Calculated properties

* rhombohedral Al3O3N [R-3m]: diffusion Monte Carlo on cohesion (with LDA's fixed nodes) E_coh (DMC) 6.22 eV atom⁻¹
* rhombohedral Ba6SrI14 [R-3]: diffusion Monte Carlo on cohesion (with LDA's fixed nodes) E_coh (DMC) 3.65 eV atom⁻¹